First-principles data

At the r²SCAN+rVV10 shifted to the HSE06 gap level, HfLiKCl6 (P-31c, no. 163) shows a refractive index n (λ → ∞) of 1.71, an optical dielectric constant of 2.93, an index of refraction at 589 nm of 1.74, a Δn (long-wavelength limit) of 0.004, a 589 nm birefringence of 0.005 and a νd of 35. At the r²SCAN+rVV10 shifted to the HSE06 gap level, Rb3As2Br9 (P-3m1, no. 164) shows a refractive index n (λ → ∞) of 2.25, an optical dielectric constant of 5.08, an index of refraction at 589 nm of 2.52, a Δn (long-wavelength limit) of 0.016, a 589 nm birefringence of 0.043 and a direct absorption onset at α = 1 μm⁻¹ of 2.50 eV. According to r²SCAN+rVV10 shifted to the HSE06 gap, Nb2Cs3Br9 (P6_3/mmc, no. 194) has a refractive index n (λ → ∞) of 2.24, an optical dielectric constant of 5.02, an index of refraction at 589 nm of 1.96, a Δn (long-wavelength limit) of 0.599, a 589 nm birefringence of 0.101 and a direct absorption onset at α = 1 μm⁻¹ of 1.21 eV. According to r²SCAN+rVV10 shifted to the HSE06 gap, CePb2Cl8 (C2/m, no. 12) has a refractive index n (λ → ∞) of 2.04, an optical dielectric constant of 4.15, an index of refraction at 589 nm of 2.18, a Δn (long-wavelength limit) of 0.129, a 589 nm birefringence of 0.164 and a direct absorption onset at α = 1 μm⁻¹ of 2.61 eV.